DFT results

tetragonal RuMnSr3O7 (space group I4mm) | r2SCAN+U | volume of the conventional unit cell (24 atoms) 309.1 Å³
orthorhombic ordered W0.5Mo0.5Se3 (space group Pmma) | PET-OMAD-S (machine-learned potential) (remark: doubtful: it relaxed to a cell whose proportions differ from the given one's by over 8%) | unit-cell volume 512.9 Å³ | number of atoms in the cell 16 | volume per atom 32.05 Å³
tetragonal Ni2Pt2Co3Fe3 (space group P4mm) | PBEsol | volume of the conventional unit cell 117.4 Å³ | number of formula units Z 1 | volume per atom 11.74 Å³
orthorhombic FeZr2P (space group Amm2) | r2SCAN | cell volume 136.2 Å³ | number of atoms in the cell 8
orthorhombic NaSeH (space group Pbcm) | SevenNet-l3i5 (machine-learned potential) | conventional cell volume 245.0 Å³ | number of formula units Z 4
rhombohedral Lu6TeO12 (space group R-3) | HSE06 | conventional cell volume (hexagonal axes) 741.8 Å³ | number of formula units Z 3
rhombohedral WLu2CeO6 (space group R3) | r2SCAN | unit cell volume (hexagonal axes, 30 atoms) 410.1 Å³
ScZrIr2 (space group P4/mmm) | MACE-MPA-0 (machine-learned potential) (remark: doubtful: it relaxed to a cell whose proportions differ from the given one's by over 8%) | unit-cell volume 70.13 Å³ | number of formula units Z 1 | volume per atom 17.53 Å³
orthorhombic ScCuBaS3 (space group Cmcm) | HSE06 | volume of the conventional unit cell (Z = 4) 513.1 Å³ | volume per atom 21.38 Å³
tetragonal NbGeSb (space group P4/nmm) | r2SCAN | volume of the unit cell 114.7 Å³ | number of atoms in the cell 6 | volume per atom 19.12 Å³
In2Sc3GaN6 (space group Pm) | r2SCAN | volume of the unit cell 138.9 Å³ | number of formula units Z 1 | volume per atom 11.58 Å³
orthorhombic PtY (space group Cmcm) | r2SCAN | unit-cell volume 177.0 Å³ | number of formula units Z 4